r²SCAN+rVV10 predicts that Cc Ga2Se3(010) on Pm-3m SrTiO3(110) has an interfacial work of separation of 1.02 J/m², a minimum interfacial distance of 1.88 Å and an interface dipole potential step ΔV of 1.04 eV. r²SCAN+rVV10 predicts that rhombohedral Ga2O3(10-11) deposited on scheelite-type ZrGeO4(001) has an interfacial work of separation of 1.48 J/m², a minimum interfacial distance of 1.84 Å and an interface dipole potential step ΔV of 0.603 eV. r²SCAN+rVV10 predicts that orthorhombic NdRhO3(011) deposited on tetragonal MgF2(100), fit 2 has an interfacial work of separation of 1.03 J/m², a minimum interfacial distance of 2.06 Å and an interface dipole potential step ΔV of -1.94 eV. r²SCAN+rVV10 gives CsCl-type HoHg(111) deposited on fcc Co(111) an interfacial work of separation of 3.04 J/m², a minimum interfacial distance of 2.65 Å and a ΔΦ (HoHg relative to Co) of -0.95 eV. r²SCAN+rVV10 gives hexagonal LaZn5(10-10) deposited on cubic TiRu(110), fit 3 an interfacial work of separation of 3.21 J/m², a minimum interfacial distance of 2.54 Å and a ΔΦ (LaZn5 relative to TiRu) of -0.382 eV. r²SCAN+rVV10 gives cubic La2O3(110) deposited on rhombohedral BaTiO3(11-20) an interfacial work of separation of 1.07 J/m², a minimum interfacial distance of 2.34 Å and an interface dipole potential step ΔV of -1.63 eV. r²SCAN+rVV10 predicts that β-ZrMo2O8(11-1) deposited on β-Lu2Si2O7(110) has an interfacial work of separation of 1.75 J/m², a minimum interfacial distance of 2.15 Å and an interface dipole potential step ΔV of 0.574 eV. r²SCAN+rVV10 predicts that Fm-3m Co2FeAl(100) on C2/m Al2O3(100) (remark: this method failed a lab check: work of separation) has an interfacial work of separation of 1.55 J/m². r²SCAN+rVV10 gives hexagonal WSe2(0001) deposited on rhombohedral SrCN2(01-12) an interfacial work of separation of 0.33 J/m², a minimum interfacial distance of 3.20 Å and an interface dipole potential step ΔV of 0.21 eV. r²SCAN+rVV10 predicts that spinel ZnAl2S4(111) deposited on rhombohedral Th3N4(0001) has an interfacial work of separation of 1.81 J/m², a minimum interfacial distance of 1.79 Å and an interface dipole potential step ΔV of 0.56 eV. r²SCAN+rVV10 predicts that the baddeleyite-structured HfO2(111)–Cd(0001) interface (remark: this method failed a lab check: a work of adhesion's change between two substrates) has an interfacial work of separation of 0.510 J/m², a min(W_sep, 2γ_metal) of 0.510 J/m² and a Young–Dupré contact angle of 83.7 degrees. r²SCAN+rVV10 predicts that cubic NiAl(110) deposited on tetragonal AlInAs2(100) [zincblende (110)] (remark: this method failed a lab check: work of separation) has an interfacial work of separation of 1.68 J/m². r²SCAN+rVV10 predicts that I-42d ZnGeP2(100) on Cm InGa3N4(010) [wurtzite (11-20)] has an interfacial work of separation of 1.56 J/m², a minimum interfacial distance of 1.86 Å and an interface dipole potential step ΔV of -0.63 eV. r²SCAN+rVV10 gives GaSe(0001) (P63/mmc) deposited on cubic GaP(111)B an interfacial work of separation of 0.373 J/m², a minimum interfacial distance of 2.53 Å and an interface dipole potential step ΔV of -0.805 eV. r²SCAN+rVV10 predicts that Imma BaAg2(011) on Fm-3m Cu(100), fit 2 has an interfacial work of separation of 1.83 J/m², a minimum interfacial distance of 2.57 Å and a ΔΦ (BaAg2 relative to Cu) of -2.27 eV. r²SCAN+rVV10 predicts that monoclinic ZnWO4(111) deposited on tetragonal Sr3SiO5(101) has an interfacial work of separation of 1.87 J/m², a minimum interfacial distance of 1.89 Å and an interface dipole potential step ΔV of 2.00 eV. r²SCAN+rVV10 gives C2/m TaAs2(20-1) on P-4m2 Ga2AsP(100) [zincblende (110)] (remark: this method failed a lab check: work of separation) an interfacial work of separation of 0.93 J/m². r²SCAN+rVV10 gives tetragonal AgGaS2(101) deposited on rhombohedral GeTe(11-20) an interfacial work of separation of 0.60 J/m², a minimum interfacial distance of 2.43 Å and an interface dipole potential step ΔV of 0.14 eV. r²SCAN+rVV10 predicts that zinc-blende AlSb(110) deposited on cubic InAs(110) has an interfacial work of separation of 1.52 J/m², a minimum distance across the interface of 2.45 Å and an interfacial dipole shift of 0.05 eV. r²SCAN+rVV10 predicts that hexagonal Ti(10-11) deposited on cubic LaAlO3(110) (remark: this method failed a lab check: work of separation) has an interfacial work of separation of 2.61 J/m². r²SCAN+rVV10 predicts that orthorhombic Ti9Se2(100) deposited on monoclinic HfS3(001) (remark: this method failed a lab check: work of separation) has an interfacial work of separation of 3.84 J/m². r²SCAN+rVV10 predicts that rhombohedral MgB9N(0001) deposited on monoclinic CaGa4O7(100) has an interfacial work of separation of 2.53 J/m², a minimum interfacial distance of 1.40 Å and an interface dipole potential step ΔV of 0.85 eV. r²SCAN+rVV10 gives triclinic Nb2Se9(001) deposited on orthorhombic K2PtS2(001) an interfacial work of separation of 0.534 J/m², a minimum interfacial distance of 3.23 Å and an interface dipole potential step ΔV of 3.25 eV. r²SCAN+rVV10 gives the Ta2O5(100)–CoAl(110) interface (remark: this method failed its lab check) an interfacial work of separation of 1.24 J/m², a min(W_sep, 2γ_metal) of 1.24 J/m² and a Young–Dupré contact angle of 122 degrees. r²SCAN+rVV10 gives C15 HfMo2(110) deposited on monoclinic Zn2V2O7(021) (remark: this method failed a lab check: work of separation) an interfacial work of separation of 3.13 J/m². r²SCAN+rVV10 predicts that P42/mnm SnO2(101) on Pnna SnWO4(010) has an interfacial work of separation of 0.90 J/m² and a minimum interfacial distance of 2.01 Å. r²SCAN+rVV10 predicts that P6/mmm YCu5(10-10) on P21/m MoTe2(001) has an interfacial work of separation of 1.43 J/m², a minimum interfacial distance of 2.52 Å and a ΔΦ (YCu5 relative to MoTe2) of -1.29 eV. r²SCAN+rVV10 gives Pm-3m Mg3NF3(100) on C2/m Ga2O3(100) an interfacial work of separation of 1.92 J/m², a minimum interfacial distance of 2.00 Å and an interface dipole potential step ΔV of -0.533 eV. r²SCAN+rVV10 predicts that cubic LaB6(111) deposited on cubic GaAs(110) (remark: this method failed a lab check: work of separation) has an interfacial work of separation of 0.816 J/m². r²SCAN+rVV10 gives Im-3m Na(110) on Pmmn RuB2(100), fit 3 an interfacial work of separation of 1.79 J/m², a minimum interfacial distance of 2.76 Å and a ΔΦ (Na relative to RuB2) of -2.18 eV. r²SCAN+rVV10 gives orthorhombic Na2PtO2(010) deposited on PbFCl-type BaHBr(001) an interfacial work of separation of 0.49 J/m², a minimum interfacial distance of 2.92 Å and an interface dipole potential step ΔV of -1.22 eV. r²SCAN+rVV10 predicts that hexagonal Pr(0001) deposited on hexagonal Ta2AlC(0001) has an interfacial work of separation of 3.07 J/m², a minimum interfacial distance of 3.02 Å and a ΔΦ (Pr relative to Ta2AlC) of -1.78 eV.